DFT results

Calculations on LaAu2Ge2 [I4/mmm] with GGA-PBE yield a conventional cell volume (10 atoms) of 214.2 Å³. With GGA-PBEsol, we obtain for TiCuAl2 [Pmn21] a conventional cell volume of 115.7 Å³ and a number of formula units Z of 2. With r2SCAN+rVV10, we obtain for L12 Ni3Fe a conventional cell volume of 42.95 Å³, a number of formula units Z of 1 and a volume per atom of 10.74 Å³. With r2SCAN+rVV10, we obtain for Sc3Ni5Cu7Cd3 [Amm2] a conventional cell volume (Z = 2) of 525.2 Å³. Calculations on HfZr3Zn2 [P4mm] with AM05 yield a conventional cell volume of 117.3 Å³, a number of atoms in the cell of 6 and a volume per atom of 19.55 Å³. Calculations on SnSi7 [R3] with PET-OMat-S (machine-learned potential) yield a conventional cell volume (hexagonal axes) of 476.5 Å³ and a number of formula units Z of 3. With rSCAN, we obtain for LaAl6 [P4/nbm] a conventional cell volume (Z = 2) of 288.2 Å³. Calculations on CeMgGa [P-62m] with r²SCAN yield a conventional cell volume of 222.8 Å³ and a number of formula units Z of 3.